DFT results

Crystal; Space group; Functional; Result
GaPtBa2; P2_1/m, monoclinic; r2SCAN; "elastic stiffness C11 46.6 GPa; elastic stiffness C12 27.4 GPa; elastic stiffness C13 22.1 GPa; elastic stiffness C22 40.0 GPa; elastic stiffness C23 27.7 GPa; elastic stiffness C33 49.2 GPa"
IrCoCa; Imma, orthorhombic; r2SCAN; "elastic stiffness C44 61.1 GPa; elastic stiffness C55 63.0 GPa; elastic stiffness C66 40.0 GPa"